We ran r²SCAN+rVV10 on 2H-SnS2 [P-3m1] and found that its calculated derivative of the smallest direct gap with respect to ln V is -0.82 eV and its bulk modulus B is 25.0 GPa. Experiment gives it a bulk modulus of 29 GPa (berndtite, single crystal, isothermal, linear P-V fit to 5 GPa, static compression).
We ran HSE06 hybrid DFT on Ga on Sn's site in rutile SnO2 [P42/mnm] (remark: shallow levels aren't counted) and found that its maximum stable charge is 1 e and its lowest stable charge state is -1 e.
We ran GGA-PBEsol on InGa3P2As2 [Cm] and found that its atomic volume is 22.6 Å³ per atom.
We ran r2SCAN meta-GGA on GaVO4 [Pnc2, #30] and found that its oxygen 2p occupation number per atom is 4.8 and its centre of gravity of the occupied O 2p states with respect to the top of the valence band is -2.63 eV.
When CrHfTiO6 [P42nm, #102] is calculated with r²SCAN+U, the Curie temperature is 26 K, the mean-field critical temperature is 34 K, the Curie–Weiss temperature is 34 K, the bandwidth of spin-wave excitations is 17 meV, the spin-wave stiffness constant D is 36 meV Å² and the exchange stiffness constant Aex is 0.30 pJ/m.
When CB electrons in Sr4MgSi2N6 [Fddd, #70] is calculated with HSE06+SOC, the S at carrier concentration 1e+18 cm⁻³ and T = 600 K is -458 μV/K, the S at carrier concentration 1e+19 cm⁻³ and T = 600 K is -264 μV/K, the S at carrier concentration 1e+20 cm⁻³ and T = 600 K is -105 μV/K and the S at carrier concentration 1e+21 cm⁻³ and T = 600 K is -56 μV/K.
When Zn3SeS2 [Cc, #9] is calculated with Boltzmann equation in r²SCAN, the ratio of maximum to minimum directional lattice thermal conductivity at 300 K from the Boltzmann transport equation with the r2SCAN functional is 1.17, the lowest principal lattice thermal conductivity at 300 K from the phonon Boltzmann equation with r2SCAN force constants is 16.52 W/mK, the average frequency-normalised phonon linewidth at 300 K (Boltzmann transport, r2SCAN) is 1.50 %, the isotropic average of the lattice thermal conductivity tensor at 300 K (Boltzmann transport, r2SCAN meta-GGA) is 17.89 W/mK and the r2SCAN orientationally averaged lattice thermal conductivity κ_lat for 20 nm grains at 300 K is 2.9 W/mK.
When Cs3AcPu2Te6 [C2/m, #12] is calculated with r²SCAN+rVV10, the EFG tensor eigenvalue Vzz for Ac is 8.37 ×10²¹ V/m² and the EFG asymmetry (Ac) is 0.11.
We ran r²SCAN with HSE06 band edges on Zr on Ag's site in Ag2Zr(SeO3)2F2 [Cmce] (site 8d at 0.22 0 0) (remark: further charges may be stable) and found that its (3+/2+) level relative to the valence band maximum is 1.35 eV, its (3+/2+) level's depth below the conduction band minimum is 2.41 eV, its (2+/+) level relative to the valence band maximum is 1.44 eV and its (2+/+) level's depth below the conduction band minimum is 2.32 eV.
When HfRuCoAl [F-43m, #216] is calculated with optB86b-vdW, the lowest optical phonon frequency at Γ (imaginary shown as negative) is 194.8 cm^-1.
When YSc2In3Se6 [C2/m, #12] is calculated with r2SCAN meta-GGA, the enthalpy of formation is -1.41 eV atom⁻¹.
We ran HSE06+SOC on KMgBi [P4/nmm, #129] and found that its thermopower S (undoped, T = 300 K) is -428 μV/K, its thermopower S (undoped, T = 600 K) is -226 μV/K and its thermopower S (undoped, T = 900 K) is -167 μV/K.
We ran r2SCAN meta-GGA on BaCuIn2Sn [I4mm, #107] and found that its Cu quadrupolar coupling magnitude is 5.76 MHz, its Cu NQR frequency ν_NQR (highest line) is 2.88 MHz, its EFG tensor eigenvalue Vzz for In is 9.52 ×10²¹ V/m², its EFG asymmetry (In) is 0.49, its In quadrupolar coupling magnitude is 178 MHz and its In NQR frequency ν_NQR (highest line) is 29.1 MHz.
When Nb [Im-3m] (+1.6% biaxial strain in the (110) plane) is calculated with r²SCAN+rVV10, the electronic density of states near the Fermi level (within about 0.2 eV) is 1.477 states/eV per atom, the mean Fermi speed is 5.691 10⁵ m/s, the strain-induced change in total energy is 4.251 meV per atom and the average in-plane stress (σxx + σyy)/2 (tensile > 0) is 1.618 GPa.
When a sheet of InAlS3 [Cmc21] (2 layers) is calculated with HSE06+D3, the surface EA is 4.29 eV.
When Na4FeO3 [Cc, #9] is calculated with r²SCAN+U and HSE06, the static εr is 7.8.